{"formula": "Fr₂TaPo₃O₁₂", "sg": "R3̄m", "xc": "DFT-r2SCAN", "Po-site V_zz [×10²¹ V/m²]": -13.3, "asymmetry parameter of the electric field gradient at Po": 0.50}
{"formula": "BaBe₂N₂", "sg": "I4/mcm", "xc": "DFT-r2SCAN", "Ba-site V_zz [×10²¹ V/m²]": -17.7, "asymmetry parameter of the electric field gradient at Ba": 0.00, "magnitude of C_Q(Ba) [MHz]": 101, "Ba NQR frequency ν_NQR (highest line) [MHz]": 50.6, "Be-site V_zz [×10²¹ V/m²]": 1.26, "asymmetry parameter of the electric field gradient at Be": 0.11}
{"formula": "ThPt₂", "sg": "I4/mmm", "xc": "DFT-r2SCAN", "Th-site V_zz [×10²¹ V/m²]": -13.9, "asymmetry parameter of the electric field gradient at Th": 0.00, "magnitude of C_Q(Th) [MHz]": 1049, "Th NQR frequency ν_NQR (highest line) [MHz]": 315}
{"formula": "TlCeCu2F8", "sg": "I422", "xc": "r²SCAN+U", "Tl-site V_zz [×10²¹ V/m²]": 6.62, "asymmetry parameter of the electric field gradient at Tl": 0.03, "Cu-site V_zz [×10²¹ V/m²]": -11.9, "asymmetry parameter of the electric field gradient at Cu": 0.05, "magnitude of C_Q(Cu) [MHz]": 63.2, "Cu NQR frequency ν_NQR (highest line) [MHz]": 31.6}